Computed values

formula  symmetry  functional  result
Sr8Mn3N9 (strontium manganese nitride)  #14  DFT (r2SCAN)  hole mass (along b) 1.4 m_e; hole mass (at 21° from [101]) 11 m_e
GdIrSi (gadolinium iridium silicide)  #62  DFT (r2SCAN)  bulk modulus 141 GPa